hexagonal GeOsZr [P6̄2m, #189] | r2SCAN | absorptive part of the interband relative permittivity at 3 eV 21 | absorptive part of the interband relative permittivity at 5 eV 10
rhombohedral Ag₃Ca₄In [R3̄m, #166] | r2SCAN | absorptive part of the interband relative permittivity at 3 eV 7.3 | absorptive part of the interband relative permittivity at 5 eV 3.4